Computed values

PdSO4 (space group C2/c), at 300 K
functional: DFT-r2SCAN
phonon thermal conductivity (κph): 7.0 W m-1 K-1
lattice thermal conductivity without isotope scattering: 7.1 W m-1 K-1
lattice thermal conductivity at a grain size of 100 nm: 4.7 W m-1 K-1
lattice heat diffusivity: 3.7 mm²/s
CV: 1.89 MJ/(m³ K)
heat-capacity-weighted phonon–phonon linewidth in per cent of frequency: 2.2

BiTlPo2 (space group R-3m, #166), at 300 K
functional: r2SCAN+rVV10
lattice thermal conductivity (κl) along [100]: 1.2 W m-1 K-1
b-axis lattice thermal conductivity: 1.2 W m-1 K-1
LTC along the c-axis: 1.1 W m-1 K-1

14H-SiC, at 600 K
functional: DFT-r2SCAN
phonon thermal conductivity (κph): 130 W m-1 K-1
lattice thermal conductivity without isotope scattering: 130 W m-1 K-1
lattice thermal conductivity at a grain size of 100 nm: 59 W m-1 K-1
lattice heat diffusivity: 38 mm²/s
CV: 3.33 MJ/(m³ K)
heat-capacity-weighted phonon–phonon linewidth in per cent of frequency: 0.38

InYS3 (space group P21/m, #11), at 300 K
functional: r2SCAN+rVV10
lattice thermal conductivity (κl) along [100]: 1.2 W m-1 K-1
b-axis lattice thermal conductivity: 2.4 W m-1 K-1
LTC along the c-axis: 1.5 W m-1 K-1

high-temperature monoclinic BiPO4, at 600 K
functional: DFT-r2SCAN
lattice thermal conductivity (κl) along [100]: 1.6 W m-1 K-1
b-axis lattice thermal conductivity: 1.5 W m-1 K-1
LTC along the c-axis: 2.1 W m-1 K-1

InCuSeS (space group R3m, #160), at 300 K
functional: DFT-r2SCAN
remark: metallic, and in good metals electrons carry most of the heat; the lattice part leaves out scattering by electrons, so may be too high
phonon thermal conductivity (κph): 6.1 W m-1 K-1
lattice thermal conductivity without isotope scattering: 6.2 W m-1 K-1
lattice thermal conductivity at a grain size of 100 nm: 3.3 W m-1 K-1
lattice heat diffusivity: 3.6 mm²/s
CV: 1.70 MJ/(m³ K)
heat-capacity-weighted phonon–phonon linewidth in per cent of frequency: 3.3

Ru6BaO12 (space group P4/n, #85), at 300 K
functional: DFT-r2SCAN
remark: metallic, and in good metals electrons carry most of the heat; the lattice part leaves out scattering by electrons, so may be too high
phonon thermal conductivity (κph): 5.6 W m-1 K-1
lattice thermal conductivity without isotope scattering: 5.6 W m-1 K-1
lattice thermal conductivity at a grain size of 100 nm: 4.0 W m-1 K-1
lattice heat diffusivity: 2.2 mm²/s
CV: 2.57 MJ/(m³ K)
heat-capacity-weighted phonon–phonon linewidth in per cent of frequency: 0.89

Cr4GaSe8 (space group F-43m, #216), at 600 K
functional: DFT-r2SCAN
remark: metallic, and in good metals electrons carry most of the heat; the lattice part leaves out scattering by electrons, so may be too high
phonon thermal conductivity (κph): 3.1 W m-1 K-1
lattice thermal conductivity without isotope scattering: 3.1 W m-1 K-1
lattice thermal conductivity at a grain size of 100 nm: 2.1 W m-1 K-1
lattice heat diffusivity: 1.7 mm²/s
CV: 1.88 MJ/(m³ K)
heat-capacity-weighted phonon–phonon linewidth in per cent of frequency: 1.8